Computed values

crystal & symmetry & system & experimental value & functional & remark & result \\
\hline
orthorhombic Sr$_3$P$_4$ & Fdd2 & Si-for-P substitution ($\mathrm{Si_{P}}$), Wyckoff site 16b, x = 0.08, y = 0.5, z = 1.0, growth conditions minimizing the defect formation energy & - & r2SCAN+rVV10 with HSE06 band edges & - & formation energy with Fermi level at valence band top (charge +1) 1.23 eV; formation energy with Fermi level at valence band top (charge 0) 1.63 eV; formation energy with Fermi level at valence band top (charge -1) 2.49 eV \\
hexagonal Hf$_4$AuC$_2$Sb & P$\bar{6}$m2 & - & - & r2SCAN & - & plasma frequency 3.82 eV; rms Fermi velocity 4.02 ×10⁵ m/s; resistivity times mean free path 15.3 ×10⁻¹⁶ Ω m²; lowest plasma frequency 3.30 eV; highest plasma frequency 4.06 eV; resistivity times mean free path along best axis 14.5 ×10⁻¹⁶ Ω m² \\
Ga2SeTe2 & Imm2 & - & - & r2SCAN & - & lowest optical phonon at the zone centre (negative if imaginary) 50.70 cm⁻¹; mean lattice thermal conductivity at 300 K 5.251 W/(m K); mean lattice thermal conductivity at 300 K with a single isotope of each element 5.368 W/(m K) \\
Mg5S4Te & I-4 & - & - & SevenNet-0 (machine-learned potential) & - & shear modulus (Hill average) 17.67 GPa; Young's modulus (Hill average) 47.05 GPa; elastic constant C11 65.56 GPa; elastic constant C12 34.17 GPa; elastic constant C13 39.57 GPa; elastic constant C33 61.23 GPa \\
L11 NiCu & R$\bar{3}$m & - & - & r2SCAN & - & field gradient Vzz (Ni) -4.63 ×10²¹ V/m²; field gradient's asymmetry (Ni) 0.00; quadrupole coupling size (Ni) 18.1 MHz; highest NQR line (Ni) 9.07 MHz; field gradient Vzz (Cu) -0.27 ×10²¹ V/m²; field gradient's asymmetry (Cu) 0.00 \\
rhombohedral ZnWSiN$_4$ & R3 & - & - & r2SCAN & - & net magnetic moment 0.0 μB/atom \\
tetragonal hafnium orthosilicate & I4$_1$/amd & - & - & r2SCAN & - & cohesive energy with spin-orbit coupling 7.12 eV/atom \\
monoclinic zirconium molybdate & C2/m & - & ZrMo2O8 (monoclinic, C2/c): density 4.771 g/cm³ (powder, X-ray density, X-ray diffraction) & PBEsol & - & lattice constant a 9.807 Å; lattice constant b 5.985 Å; density 3.778 g/cm³; mean distance to the nearest neighbour 1.795 Å; β of the conventional cell 97.95 °; mean distance from Mo to its 4 nearest neighbours 1.776 Å \\
orthorhombic Y$_4$Co$_3$Ge$_8$ & Pmm2 & - & - & r2SCAN & - & states at the Fermi level 0.48 per eV per atom \\
monoclinic K$_2$PbTh$_2$Te$_6$ & C2/m & - & - & r2SCAN+rVV10 & - & mean electron effective mass 1.30 m_e \\
Mg3Zr & Pm-3m & - & - & r2SCAN & - & states at the Fermi level per eV per atom of its element (Zr 4d) 1.91 \\
cubic BaSrMgNbO$_6$ & F$\bar{4}$3m & - & - & r2SCAN & - & states at the Fermi level per eV per atom of its element (Ba 5d) 0.028; states at the Fermi level per eV per atom of its element (Sr 4d) 0.042; states at the Fermi level per eV per atom of its element (Nb 4d) 0.013; states at the Fermi level per eV per atom of its element (O 2p) 0.62 \\
triclinic C$_9$H$_{18}$N$_4$O$_2$ & P$\bar{1}$ & - & - & r2SCAN+rVV10 & - & formation energy -0.3 eV/atom \\
CaHBr(001) [P4/nmm]/GaSe(0001) [P6$_3$/mmc] interface & - & - & - & r2SCAN+rVV10 & - & work of separation 0.184 J/m²; shortest distance across 3.67 Å; interface dipole -0.0145 eV \\
trigonal CsPbLaF$_6$ & P3 & - & - & r2SCAN-L & - & change of ¹⁹F's shielding with volume 0.68 ppm per %; largest span of ¹⁹F's shielding 143 ppm \\
ScTa2Os5B2 & P4/mbm & - & - & r2SCAN & - & computed band gap 0.0 eV \\
trigonal Ti$_3$FeCo$_2$ & P$\bar{3}$m1 & - & - & r2SCAN & - & log moment slope with log volume 2.98; hydrostatic bulk modulus 151 GPa \\
monoclinic GeBiSe & C2/m & - & - & rev-vdW-DF2 & - & volume 30 Å³/atom \\
cubic Mg$_2$NiCu & Fm$\bar{3}$m & - & - & optPBE-vdW & - & density of states within about 0.2 eV of the Fermi level 0.429 states/eV per atom; mean Fermi velocity 7.840 10⁵ m/s \\
orthorhombic LaNiIn$_4$(150) slab & Cmcm & non-spin-polarized & - & r2SCAN & - & surface energy 0.9 J/m2 \\
monoclinic AgIrF$_5$ & C2/c & - & - & r2SCAN shifted to the HSE06 gap & - & refractive index at 589 nm (at 7° from c) 1.88; refractive index at 589 nm (along b) 2.09; refractive index at 589 nm (nearly perpendicular to the bc plane) 2.45 \\
orthorhombic Mg$_2$Pd$_3$Au$_3$ & Pmmm & - & - & r2SCAN & - & elastic constant (C11) 189 GPa; elastic constant (C12) 106 GPa; elastic constant (C13) 123 GPa; elastic constant (C22) 186 GPa; elastic constant (C23) 119 GPa; elastic constant (C33) 187 GPa \\
rhombohedral YH$_2$Br & R$\bar{3}$m & - & - & r2SCAN + spin-orbit coupling & - & r2SCAN gap with the coupling 1.99 eV \\
Ni(111)/GeSe monolayer contact & - & - & - & r2SCAN+rVV10 & the sheet didn't stay whole & unrelaxed work of separation 1.97 J/m²; spacing 2.14 Å; work function of the contact 4.97 eV; change of vacuum level on adding the sheet -0.526 eV \\
orthorhombic sodium germanate & Cmc2$_1$ & - & - & r2SCAN & - & switching barrier upper bound 79.1 meV/atom; polar well depth upper bound 79.1 meV/atom; non-polar reference's energy above the crystal 79.1 meV/atom \\
Fe4IrAl5 & P4/mmm & +1.6% biaxial strain in the (001) plane & - & PET-OMat-S (machine-learned potential) & - & volume 12 Å³/atom \\
silicon & - & electrons & - & HSE06 + spin-orbit coupling & - & Seebeck coefficient at 900 K (doping 1e+18 per cm³) -647 μV/K; Seebeck coefficient at 900 K (doping 1e+19 per cm³) -467 μV/K; Seebeck coefficient at 900 K (doping 1e+20 per cm³) -275 μV/K; Seebeck coefficient at 900 K (doping 1e+21 per cm³) -120 μV/K \\
Pnma YScO3(001) on P-4m2 AlInP2(100) [zincblende (110)] & - & - & - & r2SCAN+rVV10 with HSE06 band edges & - & valence offset (film less substrate) -2.32 eV; conduction offset (film less substrate) 1.80 eV \\
rhombohedral TeSe$_7$O$_{18}$ & R3 & - & - & r2SCAN+D3(BJ) & doubtful: two programs disagree under rVV10 & lattice constant a 9.115 Å \\
orthorhombic PbCdCoO$_4$ & Imma & - & - & r2SCAN+U & - & energy above hull 46 meV/atom; density 7.77 g/cm³; formation energy with spin-orbit coupling -1.193 eV/atom \\
Tl2NpSnS4 & P2/m & - & - & r2SCAN+rVV10 & - & mean Bader basin volume (Tl) 30.2 Å³; mean Bader basin volume (Np) 19.6 Å³; mean Bader basin volume (Sn) 21.8 Å³; mean Bader basin volume (S) 27.7 Å³ \\
GaIr2O6 & P321 & - & - & r2SCAN & - & largest spin moment within a sphere 0.54 μB \\